With HSE06, we obtain for a ruthenium-on-lanthanum substitution in amorphous O-La (40 at.% La, balance O) (mean of the individual site values) (remark: this method missed its lab check; a learned potential made the glass) an E_vert(+1→0) referenced to the valence band maximum of 3.74 eV, an Ec − E_vert(+1→0) of 1.04 eV, an E_vert(0→+1) referenced to the valence band maximum of 0.57 eV, an Ec − E_vert(0→+1) of 4.21 eV, an E_vert(0→-1) referenced to the valence band maximum of 3.98 eV and an Ec − E_vert(0→-1) of 0.81 eV.